Simulation summary

Gd2Mo3O12 (space group Pba2)
functional: r²SCAN
bulk elastic modulus: 43 GPa

CsMg4Mn6O15 (space group Im-3m)
functional: r2SCAN+U
bulk elastic modulus: 130 GPa